Simulation summary

SevenNet-0 (machine-learned potential) gives Zn2Pt3CdMg2 (Immm) a unit cell volume of 256.6 Å³ and a number of formula units Z of 2.
SevenNet-l3i5 (machine-learned potential) gives Ga2NP (P3m1) a unit cell volume of 65.02 Å³ and a number of atoms in the cell of 4.
LDA gives NaTiS2 (R-3m) a unit cell volume (hexagonal axes, Z = 3) of 203.0 Å³.
PBEsol predicts that Pd5Pt2Fe3 (P4/mmm) has a conventional cell volume of 138.5 Å³, a number of atoms in the cell of 10 and a volume per atom of 13.85 Å³.
LAK gives PbCd3S3Se (P4/mmm) a unit cell volume of 191.6 Å³ and a number of formula units Z of 1.
rev-vdW-DF2 predicts that HfSnPtS6 (P3m1) has a cell volume (9 atoms) of 190.6 Å³.
LDA predicts that MoHgBa2O6 (Fm-3m) has a conventional cell volume of 577.4 Å³, a number of formula units Z of 4 and a volume per atom of 14.44 Å³.
HSE06 gives Ca2AuPd (Fm-3m) a conventional cell volume (16 atoms) of 373.4 Å³.
r2SCAN+D3(BJ) gives Cu2Ca2PAs (P-6m2) a volume of the unit cell (6 atoms) of 111.8 Å³ and a volume per atom of 18.63 Å³.
MACE-MPA-0 (machine-learned potential) gives BaSrTi2O6 (I4mm) a unit cell volume (20 atoms) of 257.5 Å³ and a volume per atom of 12.88 Å³.
r2SCAN predicts that BaAg2Al (R-3m) has a cell volume V (hexagonal axes) of 322.7 Å³ and a number of formula units Z of 3.
r2SCAN gives AuTaS3 (Cmcm) a unit cell volume of 371.9 Å³ and a number of atoms in the cell of 20.
r2SCAN predicts that InHg2AgTe4 (I-42m) has a cell volume of 556.5 Å³ and a number of atoms in the cell of 16.
vdW-DF3-opt2 predicts that Ba4O3 (R-3m) has a volume of the unit cell (hexagonal axes) of 536.8 Å³, a number of atoms in the cell of 21 and a volume per atom of 25.56 Å³.
HSEsol predicts that PbSr4O5 (I4) has a unit cell volume (Z = 2) of 335.0 Å³.
r2SCAN gives Ti3N2 (C2/m) a conventional cell volume of 225.0 Å³, a number of atoms in the cell of 20 and a volume per atom of 11.25 Å³.